compound, symmetry, theory, result, observed
antifluorite Mg2Si, -, r2SCAN, "absolute ratio of negative- to positive-Grüneisen mode contributions to thermal expansion at 300 K, calculated with r²SCAN 0.00 %; r2SCAN full-QHA average linear CTE at 300 K 14.5 ×10⁻⁶ K⁻¹", linear thermal expansion coefficient = 14.8 10⁻⁶/K (CaF2 type)
cubic Sc6Al2O, No. 225, r2SCAN, "absolute ratio of negative- to positive-Grüneisen mode contributions to thermal expansion at 300 K, calculated with r²SCAN 0.00 %; r2SCAN full-QHA average linear CTE at 300 K 11.5 ×10⁻⁶ K⁻¹; r2SCAN-estimated thermal pressure coefficient αK_T at high temperature 2.89 MPa/K", -